Calculated properties

DFT (r2SCAN) gives TlMnRhSe3 (space group Cmcm) a unit-cell volume of 548.9 Å³, a number of atoms in the cell of 24 and a volume per atom of 22.87 Å³.

DFT (r2SCAN) predicts that BaPdPtSn₂ (space group I4̄m2) has a unit-cell volume of 254.0 Å³ and a number of formula units Z of 2.